Calculated properties

Ca<sub>6</sub>Sb<sub>2</sub>AsP [P2<sub>1</sub>/c, No. 14] by r2SCAN+rVV10 => Pugh's ductility index (B/G) 1.94, longitudinal wave velocity 4.70 km s⁻¹, transverse acoustic velocity 2.59 km s⁻¹, Debye sound velocity v<sub>D</sub> 2.89 km s⁻¹, Debye temperature 274 K, κ<sub>ph</sub>,min 0.56 W/m·K
Sr3SbN [P63/mmc] by r2SCAN+rVV10 => Pugh's ductility index (B/G) 2.14, longitudinal wave velocity 3.55 km s⁻¹, transverse acoustic velocity 1.91 km s⁻¹, Debye sound velocity v<sub>D</sub> 2.13 km s⁻¹, Debye temperature 208 K, κ<sub>ph</sub>,min 0.44 W/m·K
Sc<sub>2</sub>MgIn<sub>3</sub> [Cmmm, No. 65] by r2SCAN meta-GGA (remark: metallic, and in good metals electrons carry most of the heat) => Pugh's ductility index (B/G) 1.72, longitudinal wave velocity 4.52 km s⁻¹, transverse acoustic velocity 2.59 km s⁻¹, Debye sound velocity v<sub>D</sub> 2.88 km s⁻¹, Debye temperature 305 K, κ<sub>ph</sub>,min 0.68 W/m·K
ScZr<sub>2</sub>Cu<sub>3</sub>Al<sub>3</sub> [Amm2, No. 38] by r2SCAN meta-GGA (remark: metallic, and in good metals electrons carry most of the heat) => Pugh's ductility index (B/G) 1.76, longitudinal wave velocity 6.22 km s⁻¹, transverse acoustic velocity 3.54 km s⁻¹, Debye sound velocity v<sub>D</sub> 3.93 km s⁻¹, Debye temperature 460 K, κ<sub>ph</sub>,min 1.1 W/m·K
Y3Cu2Al4 [C2/m] by r2SCAN meta-GGA (remark: metallic, and in good metals electrons carry most of the heat) => Pugh's ductility index (B/G) 1.43, longitudinal wave velocity 5.82 km s⁻¹, transverse acoustic velocity 3.50 km s⁻¹, Debye sound velocity v<sub>D</sub> 3.88 km s⁻¹, Debye temperature 423 K, κ<sub>ph</sub>,min 0.96 W/m·K
Sc<sub>2</sub>ZrP<sub>2</sub> [P4/mbm, No. 127] by r2SCAN meta-GGA (remark: metallic, and in good metals electrons carry most of the heat) => Pugh's ductility index (B/G) 1.44, longitudinal wave velocity 6.84 km s⁻¹, transverse acoustic velocity 4.11 km s⁻¹, Debye sound velocity v<sub>D</sub> 4.54 km s⁻¹, Debye temperature 514 K, κ<sub>ph</sub>,min 1.2 W/m·K
FeNi<sub>3</sub> [R-3m, No. 166] by r2SCAN meta-GGA (remark: metallic, and in good metals electrons carry most of the heat) => Pugh's ductility index (B/G) 2.27, longitudinal wave velocity 6.06 km s⁻¹, transverse acoustic velocity 3.19 km s⁻¹, Debye sound velocity v<sub>D</sub> 3.57 km s⁻¹, Debye temperature 480 K, κ<sub>ph</sub>,min 1.4 W/m·K; vs experiment: FeNi3 (phase not stated): Debye temperature 400 K (calorimetric, approximate value, specific heat)
Ag<sub>3</sub>SbSe<sub>2</sub>S<sub>2</sub> [C2, No. 5] by r2SCAN+rVV10 => Pugh's ductility index (B/G) 3.24, longitudinal wave velocity 3.10 km s⁻¹, transverse acoustic velocity 1.45 km s⁻¹, Debye sound velocity v<sub>D</sub> 1.63 km s⁻¹, Debye temperature 168 K, κ<sub>ph</sub>,min 0.40 W/m·K
MnZrS4 [P2/m] by r2SCAN+rVV10 => Pugh's ductility index (B/G) 1.51, longitudinal wave velocity 4.32 km s⁻¹, transverse acoustic velocity 2.56 km s⁻¹, Debye sound velocity v<sub>D</sub> 2.84 km s⁻¹, Debye temperature 309 K, κ<sub>ph</sub>,min 0.70 W/m·K
CaNi<sub>6</sub>As<sub>4</sub> [P-6m2, No. 187] by r2SCAN meta-GGA (remark: metallic, and in good metals electrons carry most of the heat) => Pugh's ductility index (B/G) 2.66, longitudinal wave velocity 5.37 km s⁻¹, transverse acoustic velocity 2.69 km s⁻¹, Debye sound velocity v<sub>D</sub> 3.02 km s⁻¹, Debye temperature 375 K, κ<sub>ph</sub>,min 1.0 W/m·K
La<sub>5</sub>Cu<sub>3</sub> [P4/mmm, No. 123] by r2SCAN meta-GGA (remark: metallic, and in good metals electrons carry most of the heat) => Pugh's ductility index (B/G) 2.00, longitudinal wave velocity 3.23 km s⁻¹, transverse acoustic velocity 1.77 km s⁻¹, Debye sound velocity v<sub>D</sub> 1.97 km s⁻¹, Debye temperature 194 K, κ<sub>ph</sub>,min 0.41 W/m·K
Ca<sub>3</sub>IrIn [Fmmm, No. 69] by r2SCAN meta-GGA (remark: metallic, and in good metals electrons carry most of the heat) => Pugh's ductility index (B/G) 3.11, longitudinal wave velocity 3.48 km s⁻¹, transverse acoustic velocity 1.65 km s⁻¹, Debye sound velocity v<sub>D</sub> 1.86 km s⁻¹, Debye temperature 185 K, κ<sub>ph</sub>,min 0.42 W/m·K
Ti6CoCu [I4/mmm] by r2SCAN meta-GGA (remark: metallic, and in good metals electrons carry most of the heat) => Pugh's ductility index (B/G) 2.17, longitudinal wave velocity 6.13 km s⁻¹, transverse acoustic velocity 3.28 km s⁻¹, Debye sound velocity v<sub>D</sub> 3.66 km s⁻¹, Debye temperature 437 K, κ<sub>ph</sub>,min 1.1 W/m·K
YMg<sub>4</sub>Ag [P-62m, No. 189] by r2SCAN meta-GGA (remark: metallic, and in good metals electrons carry most of the heat) => Pugh's ductility index (B/G) 2.80, longitudinal wave velocity 4.53 km s⁻¹, transverse acoustic velocity 2.23 km s⁻¹, Debye sound velocity v<sub>D</sub> 2.50 km s⁻¹, Debye temperature 262 K, κ<sub>ph</sub>,min 0.62 W/m·K
TiTa<sub>4</sub>S<sub>8</sub> [P6<sub>3</sub>/mmc, No. 194] by r2SCAN meta-GGA (remark: metallic, and in good metals electrons carry most of the heat) => Pugh's ductility index (B/G) 1.24, longitudinal wave velocity 4.87 km s⁻¹, transverse acoustic velocity 3.04 km s⁻¹, Debye sound velocity v<sub>D</sub> 3.35 km s⁻¹, Debye temperature 378 K, κ<sub>ph</sub>,min 0.88 W/m·K
changoite (Na<sub>2</sub>Zn(SO<sub>4</sub>)<sub>2</sub>·4H<sub>2</sub>O) by r2SCAN meta-GGA => Pugh's ductility index (B/G) 1.80, longitudinal wave velocity 5.18 km s⁻¹, transverse acoustic velocity 2.93 km s⁻¹, Debye sound velocity v<sub>D</sub> 3.26 km s⁻¹, Debye temperature 453 K, κ<sub>ph</sub>,min 1.3 W/m·K
Hg<sub>3</sub>Tl [Pm-3m, No. 221] by r2SCAN meta-GGA (remark: metallic, and in good metals electrons carry most of the heat) => Pugh's ductility index (B/G) 9.64, longitudinal wave velocity 1.60 km s⁻¹, transverse acoustic velocity 0.48 km s⁻¹, Debye sound velocity v<sub>D</sub> 0.55 km s⁻¹, Debye temperature 54 K, κ<sub>ph</sub>,min 0.16 W/m·K
NpO<sub>2</sub>Br<sub>2</sub> [I4/mmm, No. 139] by r2SCAN+rVV10 => Pugh's ductility index (B/G) 1.61, longitudinal wave velocity 3.70 km s⁻¹, transverse acoustic velocity 2.15 km s⁻¹, Debye sound velocity v<sub>D</sub> 2.39 km s⁻¹, Debye temperature 241 K, κ<sub>ph</sub>,min 0.51 W/m·K
CaMnO<sub>2</sub> [Fd-3m, No. 227] by r2SCAN+U => Pugh's ductility index (B/G) 2.05, longitudinal wave velocity 7.21 km s⁻¹, transverse acoustic velocity 3.92 km s⁻¹, Debye sound velocity v<sub>D</sub> 4.37 km s⁻¹, Debye temperature 564 K, κ<sub>ph</sub>,min 1.6 W/m·K
CaLaAuGe [F-43m] by r2SCAN meta-GGA (remark: metallic, and in good metals electrons carry most of the heat) => Pugh's ductility index (B/G) 2.19, longitudinal wave velocity 3.70 km s⁻¹, transverse acoustic velocity 1.97 km s⁻¹, Debye sound velocity v<sub>D</sub> 2.20 km s⁻¹, Debye temperature 223 K, κ<sub>ph</sub>,min 0.49 W/m·K
CaLaCuFeO<sub>6</sub> [Pc, No. 7] by r2SCAN+U (remark: metallic, and in good metals electrons carry most of the heat) => Pugh's ductility index (B/G) 2.27, longitudinal wave velocity 6.68 km s⁻¹, transverse acoustic velocity 3.52 km s⁻¹, Debye sound velocity v<sub>D</sub> 3.93 km s⁻¹, Debye temperature 524 K, κ<sub>ph</sub>,min 1.5 W/m·K
Mg<sub>3</sub>Ru<sub>2</sub>PtSn<sub>3</sub> [P-62m, No. 189] by r2SCAN meta-GGA (remark: metallic, and in good metals electrons carry most of the heat) => Pugh's ductility index (B/G) 2.27, longitudinal wave velocity 4.65 km s⁻¹, transverse acoustic velocity 2.45 km s⁻¹, Debye sound velocity v<sub>D</sub> 2.74 km s⁻¹, Debye temperature 313 K, κ<sub>ph</sub>,min 0.78 W/m·K
Sc<sub>3</sub>Au<sub>4</sub>Al<sub>7</sub> [C2/m, No. 12] by r2SCAN meta-GGA (remark: metallic, and in good metals electrons carry most of the heat) => Pugh's ductility index (B/G) 2.10, longitudinal wave velocity 5.01 km s⁻¹, transverse acoustic velocity 2.71 km s⁻¹, Debye sound velocity v<sub>D</sub> 3.02 km s⁻¹, Debye temperature 345 K, κ<sub>ph</sub>,min 0.85 W/m·K
NdNiGa<sub>2</sub> [Cmmm, No. 65] by r2SCAN meta-GGA (remark: metallic, and in good metals electrons carry most of the heat) => Pugh's ductility index (B/G) 1.78, longitudinal wave velocity 4.77 km s⁻¹, transverse acoustic velocity 2.70 km s⁻¹, Debye sound velocity v<sub>D</sub> 3.00 km s⁻¹, Debye temperature 336 K, κ<sub>ph</sub>,min 0.80 W/m·K